Calculated properties

1. Zn2CoO4 [P4122], at 300 K: r2SCAN+U 50% thermal conductivity accumulation frequency 56 1/cm, 90% thermal conductivity accumulation frequency 96 1/cm
2. AlNa3As2 [Ibam]: the RPA on formation and cohesion (on r2SCAN's orbitals) (remark: from grey As) random-phase-approximation (RPA) formation energy -0.67 eV atom⁻¹
3. Ru2MnV5 [I4/mmm]: DFT-r2SCAN mean Bader charge on vanadium atoms 0.66 e, mean Bader charge on manganese atoms -0.83 e, mean Bader charge on ruthenium atoms -1.25 e
4. PdCa6Ge2 [P-62m]: DFT-r2SCAN Ca 3d PDOS at E_F (states/eV/Ca atom) 0.50, Pd 4d PDOS at E_F (states/eV/Pd atom) 0.024, Ge 4s PDOS at E_F (states/eV/Ge atom) 0.013, Ge 4p PDOS at E_F (states/eV/Ge atom) 1.23
5. Lu5C [R-3m], using the Sc5C cell parameters: PET-OMAD-S (machine-learned potential) (remark: without LO-TO splitting) maximum zone-center phonon frequency (no LO-TO splitting) 484 1/cm
6. BaZn3V2O8(OH)2 [R-3m]: DFT-r2SCAN V_zz at the Ba nucleus -17.3 ×10²¹ V/m², electric field gradient asymmetry η at the barium nucleus 0.00, modulus of the barium nuclear quadrupole coupling e²Qq/h 98.8 MHz, Ba NQR frequency ν_NQR (highest line) 49.4 MHz, V_zz at the Zn nucleus -8.68 ×10²¹ V/m², electric field gradient asymmetry η at the zinc nucleus 0.22
7. Hf15SrO31 [P1]: DFT-r2SCAN volumetric mass density 9.59 g/cm3, E_compound − E_competing phases 69 meV/atom, cohesive energy 7.66 eV atom⁻¹
8. Cu3O4 [Pm-3n]: DFT-r2SCAN formation energy from the elements -0.51 eV atom⁻¹
9. Rb3Ta3O12B2 [P-62m]: DFT-r2SCAN in-plane (ab) hole effective mass 12 m0, effective mass of holes in the c direction 2.4 m0
10. Cd2K2Te3 [C2/c]: r2SCAN+rVV10 volumetric mass density 4.54 g/cm3, E_compound − E_competing phases 2 meV/atom, cohesive energy 2.60 eV atom⁻¹
11. TlAuSr2 [Fm-3m]: DFT-r2SCAN net magnetic moment μ 0.00 μ_B/atom
12. Zr3SrBaO8 [Cm]: DFT-HSE06 average electron effective mass 1.58 m0
13. Sr3PdCu [P21/m]: DFT-r2SCAN V_zz at the Pd nucleus -5.10 ×10²¹ V/m², electric field gradient asymmetry η at the palladium nucleus 0.85, modulus of the palladium nuclear quadrupole coupling e²Qq/h 81.4 MHz, Pd NQR frequency ν_NQR (highest line) 22.1 MHz, V_zz at the Cu nucleus -3.57 ×10²¹ V/m², electric field gradient asymmetry η at the copper nucleus 0.28
14. MoWTa [I4mm]: DFT-r2SCAN Ta 5d PDOS per atom integrated over occupied states 3.9, band center ε_5d − E_F of occupied Ta states -2.38 eV, W 5d PDOS per atom integrated over occupied states 4.9, band center ε_5d − E_F of occupied W states -2.48 eV, Mo 4d PDOS per atom integrated over occupied states 5.3, band center ε_4d − E_F of occupied Mo states -2.42 eV
15. NiCoSiP [Pmc2_1]: DFT-r2SCAN bulk modulus K 195 GPa
16. CaBaTe2 [R-3m], hole carriers: HSE06 + SOC thermopower S with 1e+18 carriers/cm³ at 300 K 418 uV/K, thermopower S with 1e+19 carriers/cm³ at 300 K 237 uV/K, thermopower S with 1e+20 carriers/cm³ at 300 K 100 uV/K, thermopower S with 1e+21 carriers/cm³ at 300 K 28 uV/K